## SnBi6Sb2Se (Imm2)
r2SCAN+rVV10 results
volume of the conventional unit cell: 663.4 Å³
number of formula units Z: 2

## Bi3Te4O10Cl5 (C2/m)
r2SCAN+rVV10 results
volume of the conventional unit cell (44 atoms): 811.8 Å³
volume per atom: 18.45 Å³

## CsBaLaTe7 (Cmcm)
rev-vdW-DF2 results
volume of the conventional unit cell (Z = 4): 1493 Å³
volume per atom: 37.33 Å³

## PbSrHfTiO6 (F-43m)
PBEsol+U results
volume of the conventional unit cell (Z = 4): 518.6 Å³

## MoPt2-type VPt2 (Immm)
rev-vdW-DF2 results
volume of the conventional unit cell (6 atoms): 87.26 Å³

## TiNb5Ge2 (Amm2)
DFT-r2SCAN results
volume of the conventional unit cell: 270.1 Å³
number of atoms in the cell: 16
volume per atom: 16.88 Å³

## BaSrNb2O6 (Fm-3m)
MACE-MPA-0 (machine-learned potential) results
volume of the conventional unit cell: 557.4 Å³
number of formula units Z: 4

## Ag3AlGe2 (Pmma)
DFT-r2SCAN results
volume of the conventional unit cell: 1351 Å³
number of formula units Z: 12

## NiPd5 (P-62m)
DFT-r2SCAN results
volume of the conventional unit cell (Z = 1): 86.94 Å³
volume per atom: 14.49 Å³

## SrPd5 (P6/mmm)
DFT-r2SCAN results
volume of the conventional unit cell (6 atoms): 111.4 Å³

## Ba4ZnCd3Sn4 (Imm2)
MACE-MPA-0 (machine-learned potential) results
volume of the conventional unit cell: 823.6 Å³
number of formula units Z: 2
volume per atom: 34.32 Å³

## HfS2I2 (C2/m)
r2SCAN+rVV10 results
volume of the conventional unit cell (20 atoms): 620.8 Å³
volume per atom: 31.04 Å³

## YRu2Si2 (P4/nmm)
DFT-r2SCAN results
volume of the conventional unit cell: 165.6 Å³
number of atoms in the cell: 10

## MnPtAg (I4mm)
DFT-HSE06 results
volume of the conventional unit cell (6 atoms): 98.09 Å³

## HfZnP (P21/m)
r2SCAN+rVV10 results
volume of the conventional unit cell (78 atoms): 1317 Å³

## wurtzite CuCl (P63mc)
PBE+D3(BJ) results
volume of the conventional unit cell: 76.33 Å³
number of atoms in the cell: 4

## Pt3Ag (Cmmm)
PET-OMat-S (machine-learned potential) results
volume of the conventional unit cell (8 atoms): 127.5 Å³

## K4PtTe4 (Pmmm)
optB86b-vdW results
volume of the conventional unit cell: 310.0 Å³
number of formula units Z: 1
volume per atom: 34.44 Å³

## Lu2CoZrO6 (Fm-3m)
MACE-MPA-0 (machine-learned potential) results
volume of the conventional unit cell (40 atoms): 480.2 Å³
volume per atom: 12.00 Å³

## Zn3SeTe2 (Cc)
Stillinger-Weber (force field) results
volume of the conventional unit cell: 634.5 Å³
number of atoms in the cell: 24

## MgAl2O4 spinel
rigid-ion Morse (force field) results
volume of the conventional unit cell: 525.9 Å³
number of formula units Z: 8

## HgCdSeTe (Pmm2)
DFT-PBEsol results
volume of the conventional unit cell: 125.8 Å³
number of formula units Z: 1
volume per atom: 31.46 Å³

## NiZr6N3 (P21/m)
DFT-r2SCAN results
volume of the conventional unit cell (Z = 2): 309.4 Å³

## Pd3PaSe4 (P42/mmc)
r2SCAN+rVV10 results
volume of the conventional unit cell: 336.8 Å³
number of formula units Z: 2

## Sc4IrCu2Al (R-3m)
PET-MAD-S 1.6 (machine-learned potential) results
volume of the conventional unit cell (hexagonal axes): 421.2 Å³
number of atoms in the cell: 24

## AgSn (R-3m)
PET-OMAD-S (machine-learned potential) results
volume of the conventional unit cell (hexagonal axes): 126.8 Å³
number of formula units Z: 3

## Bi16Sn15WO56 (P-1)
DFT-r2SCAN results
volume of the conventional unit cell (88 atoms): 1215 Å³
volume per atom: 13.81 Å³

## Sc2CoAl8 (P4/mmm)
OFR2 results
volume of the conventional unit cell: 178.2 Å³
number of atoms in the cell: 11

## GeO2 (C2/c)
DFT-PBE results
volume of the conventional unit cell (Z = 8): 382.4 Å³
volume per atom: 15.93 Å³

## Th3IrBe2Al3 (P-62m)
DFT-r2SCAN results
volume of the conventional unit cell (9 atoms): 181.8 Å³

## BaSrZrSnO6 (F-43m)
SevenNet-0 (machine-learned potential) results
volume of the conventional unit cell (40 atoms): 587.0 Å³

## CuRuO3 (P-1)
DFT-r2SCAN results
volume of the conventional unit cell (10 atoms): 109.3 Å³
volume per atom: 10.93 Å³